Ta$_{3}$Ti in Cmcm
functional: GGA-PBEsol
remark: doubtful
λ$_{ep}$: 1.492
mean free path of electrons at 300 K: 1.455 nm